Calculated properties

Task: estimate the r2SCAN + SOC result for AlCo3Y2 in No. 194.
Answer: m_orb(Co) for M ∥ c 0.081 Bohr magnetons and local orbital moment on Co for spin quantisation along the a axis 0.079 Bohr magnetons

Task: estimate the r2SCAN + SOC result for CrCsF3 in No. 140.
Answer: local orbital moment on Cr for spin quantisation along the a axis -0.022 Bohr magnetons